First-principles data

When CuRh5W4 (No. 47) is calculated with r2SCAN, the hyperbolic window width is 0.00 eV and the average interband contribution to Im(ε) in the 800–2500 nm range is 48.
We ran r2SCAN on F5OPm3S (No. 6) (remark: 4f levels left out) and found that its theoretical bandgap is 4.02 eV.